Simulation summary

Q: What does Meep, on r2SCAN give for Pr5GeSi2 (I4/mcm)?
A: The wire-grid PER at 365 nm is 27.4 dB and the wire-grid transmission for the passed polarisation at 365 nm is 65 %.

Q: What does Meep, on r2SCAN with the gap of HSE06 give for Bi2O2Te (I4/mmm)?
A: The wire-grid PER at 365 nm is 45.9 dB and the wire-grid transmission for the passed polarisation at 365 nm is 60 %.